Simulation summary

Y5Ru2Pt [I4/mcm] | r2SCAN meta-GGA | unit cell volume (Z = 4) 761.9 Å³
B1 C1 Ni1 Yb1 [P4/nmm, #129] | r2SCAN meta-GGA | unit cell volume 93.36 Å³ | number of atoms in the cell 8 | volume per atom 11.67 Å³